Simulation summary

Calculations on YNi4As2 (No. 136) with DFT-r2SCAN yield a F_vib including zero-point energy at 50 K of 32 meV atom⁻¹, a F_vib including zero-point energy at 100 K of 29 meV atom⁻¹, a F_vib including zero-point energy at 200 K of 13 meV atom⁻¹, a F_vib including zero-point energy at 298 K of -15 meV atom⁻¹, a F_vib including zero-point energy at 600 K of -142 meV atom⁻¹ and a F_vib including zero-point energy at 1000 K of -371 meV atom⁻¹. With DFT-PBEsol, we obtain for Mg4ZnS5 (No. 160) a lowest optical phonon frequency at Γ (imaginary shown as negative) of 43.40 cm-1, an average high-frequency dielectric constant of 4.507, a long-wavelength refractive index n_∞ averaged over polarisation directions of 2.123 and a birefringence (n_e − n_o) of -0.029. With DFT-r2SCAN, we obtain for YScAu (No. 189) (remark: metallic, and in good metals electrons carry most of the heat) a ratio of bulk modulus to shear modulus of 3.46, a longitudinal elastic wave velocity (v_l) of 3.84 km/s, a transverse elastic wave velocity v_t of 1.75 km/s, an average speed of sound of 1.98 km/s, a characteristic Debye temperature Θ of 204 K and a minimum lattice thermal conductivity κ_min of 0.49 W/(m K). With DFT-r2SCAN, we obtain for AlIn3SnO8 (No. 8) a CBM effective mass of 0.27 mₑ. Calculations on Ti4VGa3 (No. 140) with DFT-r2SCAN yield a bulk modulus B of 127 GPa. With r2SCAN+U, at the excited state's structure, we obtain for strontium thioaluminate (No. 70) a Ce³⁺ 5d level depth below the CBM of 1.64 eV. Calculations on the (001) surface of Sc4PS2 (Cmcm) with r2SCAN+rVV10 yield a γ_surf of 1.26 J/m². With r2SCAN+SOC, we obtain for the (110) facet of hafnium monosulfide (No. 109) (film thickness 11.9 Å) (remark: doubtful: the gap is so narrow that the bands may be crossed or inverted) a calculated minimum vertical band gap of 0.145 eV. With optPBE-vdW, we obtain for VW (No. 227) (in the unit cell of TaW) a lowest optical phonon frequency at Γ (imaginary shown as negative) of 138.2 cm-1. With DFT-r2SCAN, we obtain for LuCuS2 (No. 156) a Lu-site V_zz of 3.46 ×10²¹ V/m², a Lu quadrupolar asymmetry parameter η_Q of 0.00, a magnitude of the Lu quadrupole coupling constant of 292 MHz, a highest ν_NQR(Lu) of 62.6 MHz, a Cu-site V_zz of -1.60 ×10²¹ V/m² and a Cu quadrupolar asymmetry parameter η_Q of 0.00. Calculations on Ca2HgCl6 (No. 12) with r2SCAN+rVV10 yield a convex hull distance ΔE_hull of 41 meV atom⁻¹, a cohesive energy (E_coh) of 3.56 eV/atom, a density of 3.39 g/cm³ and a ΔH_f (incl. SOC) of -2.108 eV/atom. Calculations on Ca2Y3Ge3 (P63/mcm) with DFT-PBEsol (remark: the magnetic order is undecided) yield a largest local moment of 0.06 μ_B, a magnetisation μ_0M of 0.04 T and an absolute DOS spin polarization at E_F of 7 %. Calculations on WPt (Pmma) with DFT-r2SCAN yield a G of 159 GPa and a Young's modulus of elasticity of 410 GPa. With DFT-HSE06, we obtain for La2MnSnSe5 (No. 36) a calculated direct band gap of 1.02 eV and a calculated electronic band gap E_g with SOC included of 0.94 eV. Calculations on HfZr6Zn (Pm-3) with DFT-r2SCAN yield a L* (CIELAB colour) of 84, an a* (CIELAB colour) of -2, a yellowness (b*) of 5 and a C* of 5. With DD-RSH-CAM, we obtain for interstitial potassium (K_{i}) in hafnia (No. 29) (remark: further charges may be stable) a luminescence band width at 300 K for capture of a hole by the defect with charge 0 of 0.74 eV. Calculations on Sc3InBN5 (No. 44) with TASK yield a CBM effective mass of 1.71 mₑ. Calculations on Cd2MgS2Se (No. 44) with DFT (LDA) yield an orientationally averaged effective hole mass (harmonic average) of 0.352 mₑ. With r2SCAN+SOC, we obtain for holes in chalcopyrite AgAlSe2 (I-42d) a 900 K Seebeck coefficient when doped to 1e+18 carriers per cubic centimeter of 787 μV K⁻¹, a 900 K Seebeck coefficient when doped to 1e+19 carriers per cubic centimeter of 588 μV K⁻¹, a 900 K Seebeck coefficient when doped to 1e+20 carriers per cubic centimeter of 391 μV K⁻¹ and a 900 K Seebeck coefficient when doped to 1e+21 carriers per cubic centimeter of 199 μV K⁻¹. With DFT-r2SCAN, we obtain for Mg3Si2As4 (No. 15) an energy separation between the two highest valence bands of 0.18 eV. With PET-OMat-S (machine-learned potential), we obtain for Mn2FePtNi8 (No. 8) (biaxial ε_∥ = -1.6%, (100) plane) a strain energy E_s of 6.890 meV atom⁻¹ and an average in-plane normal stress (+ tensile, − compressive) of -5.973 GPa. Calculations on Ni2FeTi3(PO4)6 (No. 146) with r2SCAN+U yield a Fe-site V_zz of -17.8 ×10²¹ V/m² and a Fe quadrupolar asymmetry parameter η_Q of 0.00. Calculations on B3 aluminum antimonide (+2.4% (110) biaxial strain, out-of-plane dimension fixed) with DFT-PBEsol yield a strain energy E_s of 12.79 meV atom⁻¹ and an average in-plane normal stress (+ tensile, − compressive) of 2.806 GPa. With DFT-r2SCAN, we obtain for Zr2CoRu (No. 123) a reflectivity at 450 nm of 51 %, a reflectivity at 550 nm of 49 %, a reflectivity at 633 nm of 47 % and a reflectivity at 650 nm of 48 %.